Task: estimate the PBEsol+DMFT result for V4Au (No. 87) (on the lattice of Ta4Au).
Answer: electronic heat capacity coefficient γ 28.310 mJ/(mol K²)

Task: estimate the PBEsol+DMFT result for MnGe2 (No. 140).
Answer: electronic heat capacity coefficient γ 22.983 mJ/(mol K²)